Calculated properties

F2O6P2Ti (P-3m1) by r2SCAN+D4 → M_tot 0.00 μB per formula unit
CoO6WY (P-31c) by PBE+U → magnetic moment 0.00 μB/formula unit
Mn2Ni4PdPt (Pmm2) by PBE (remark: another spin order may be lower) → total magnetic moment 9.25 μB per formula unit
FeO2Zn (P4/mmm) by PBEsol (remark: another spin order may be lower) → magnetic moment 4.02 μB per formula unit
CoIr (C2/m) by PBE (remark: other calculations of this phase find no net moment) → magnetic moment 1.69 μB per formula unit
CoO3V (Cmcm) by HISS → magnetic moment 4.0 μB per formula unit
AlGe2Ni12Si (I4/mmm) by LDA → total magnetic moment 0.00 μB per formula unit
BiCs3Pu2Te6 (C2/m) by r2SCAN+rVV10 → magnetic moment per formula unit 0.00 μB
F8Mn3Zn (P-42m) by PBEsol (remark: another spin order may be lower) → magnetic moment 5.00 μB per formula unit
FeSbV (P63/mmc) by HISS (remark: doubtful; other calculations of this phase find no net moment) → total spin moment 3.94 μB/formula unit
HgNa4P2 (R-3m) by r2SCAN+rVV10 → total magnetic moment per formula unit 0.00 μ_B
Na5PbSb (Cm) by r2SCAN → magnetic moment 0.00 μB/formula unit
Mn5RhIr4Pd (P4/nmm) by r2SCAN → total magnetic moment 0.00 μB/formula unit
Co11CuO16 (P2/m) by r2SCAN+U → magnetic moment 0.00 μB per formula unit
Li4Pd3Sc (Immm) by r2SCAN → magnetic moment 0.00 μB per formula unit
Ni3Ge (P63/mmc) by r2SCAN → net magnetic moment 0.00 μB per formula unit
MgIn2Se4 (C2/m) by r2SCAN → magnetic moment per formula unit 0.00 μB
BrCaTe2 (Cmcm) by r2SCAN+rVV10 → net magnetic moment 0.00 μB/formula unit
ReFeNi (P3m1) by r2SCAN (remark: not the ground state) → M_tot 3.50 μB per formula unit
CrFe2GaO6 (Pna21) by r2SCAN+U → total spin moment 0.00 μB/formula unit
Hf2Pt3Zn (P4mm) by r2SCAN → net magnetic moment 0.00 μB per formula unit
AlGeO6Sr2 (Fm-3m) by PBEsol → net magnetic moment 0.00 μB/formula unit
P2S19 (R3) by r2SCAN+D4 → total magnetic moment 0.00 μB/formula unit
As2Au2Rb2Zn (C2/m) by r2SCAN → M_tot 0.00 μB per formula unit
NaO8Ta3 (P21/c) by HSE06 → magnetic moment 0.00 μB/formula unit
CdEu4S5 (I4/m) by PBE → total spin moment 27.44 μB per formula unit
ClCsFe2O3 (R3m) by PBE → total magnetic moment per formula unit 10.00 μ_B
CoFeMn2 (P4/mmm) by LDA (VWN) (remark: other calculations of this phase find no net moment) → net magnetic moment 6.84 μB per formula unit
BrOPr (P4/nmm) by r2SCAN+rVV10 (remark: 4f moments left out) → total magnetic moment per formula unit 0.00 μB
Li2BaPb (Fm-3m) by r2SCAN → magnetic moment per formula unit 0.00 μB
Sr3Lu4O9 (R3) by r2SCAN → magnetic moment 0.00 μB per formula unit
C7Nb6 (P-3m1) by r2SCAN+rVV10 → magnetic moment 0.00 μB/formula unit